{"formula": "orthorhombic YSc4S5", "sg": "Immm", "xc": "r2SCAN", "modulus of rigidity (G) [GPa]": 56.8, "tensile modulus [GPa]": 144, "Poisson coefficient": 0.27, "density [g/cm^3]": 3.87, "inverse volume compressibility [GPa]": 104, "universal anisotropy": 1.7}
{"formula": "monoclinic CrPt8Zn2", "sg": "C2/m", "xc": "r2SCAN", "DOS at the Fermi level (SOC included) [per eV per atom]": 0.82, "SOC-corrected cohesive energy [eV per atom]": 4.64}
{"formula": "monoclinic Pt2Cu3Zn4", "sg": "C2/m", "xc": "r2SCAN", "ħω_p [eV]": 6.84, "rms band velocity at the Fermi level [×10⁵ m/s]": 9.75, "ρ0 × λ [×10⁻¹⁶ Ω m²]": 10.8, "lowest Drude plasma frequency [eV]": 5.74, "maximum plasma frequency [eV]": 7.75, "resistivity–mean free path product along the best axis [×10⁻¹⁶ Ω m²]": 8.68}
{"formula": "hexagonal La2Cr3Si", "sg": "P63/mmc", "xc": "HSE06", "density of states N(E) averaged over approximately EF ± 0.4 eV [states/eV per atom]": 0.805}